Computed values

[r2SCAN] tetragonal Bi2ScO4Cl in P4/mmm (remark: has imaginary modes): minimum phonon frequency (negative if imaginary) = -121 cm⁻¹, largest phonon frequency in the Brillouin zone = 628 cm⁻¹, highest zone-center longitudinal optical phonon frequency = 593 cm⁻¹
[r²SCAN+rVV10] tetragonal LaBiOS2 in P4/nmm (remark: has imaginary modes): minimum phonon frequency (negative if imaginary) = -74 cm⁻¹, largest phonon frequency in the Brillouin zone = 549 cm⁻¹, highest zone-center longitudinal optical phonon frequency = 549 cm⁻¹
[r2SCAN] YAg2BiS4 in P2/m (remark: has imaginary modes): minimum phonon frequency (negative if imaginary) = -19 cm⁻¹, largest phonon frequency in the Brillouin zone = 283 cm⁻¹
[r2SCAN] monoclinic K4RuO5 in C2 (remark: has imaginary modes): minimum phonon frequency (negative if imaginary) = -32 cm⁻¹, largest phonon frequency in the Brillouin zone = 784 cm⁻¹, highest zone-center longitudinal optical phonon frequency = 784 cm⁻¹
[r2SCAN] HoH3 in P-3c1 (remark: has imaginary modes): minimum phonon frequency (negative if imaginary) = -255 cm⁻¹
[r2SCAN] monoclinic Ba2SnF8 in C2/m (remark: has imaginary modes): minimum phonon frequency (negative if imaginary) = -20 cm⁻¹, largest phonon frequency in the Brillouin zone = 635 cm⁻¹, highest zone-center longitudinal optical phonon frequency = 635 cm⁻¹
[r²SCAN+U] trigonal CoCrTeO6 in P-31c (remark: has imaginary modes): minimum phonon frequency (negative if imaginary) = -217 cm⁻¹